First-principles data

MPB, on r2SCAN with the gap of HSE06 run on tetragonal potassium barium bismuth oxide (KBa4Bi3O) in I4/mcm, No. 140 finished: minimum wavelength for anomalous GVD in a waveguide = 1099 nm